Zr₄CSb₂As in P3̄m1 was studied in r2SCAN, where its dNN(Zr–C) equals 2.44 Å, its dNN(Zr–As) equals 2.65 Å and its dNN(Zr–Sb) equals 2.92 Å. Ti₂Ni₂InBi in I4̄2d was studied in HSE06, where its calculated Eg equals 0.52 eV.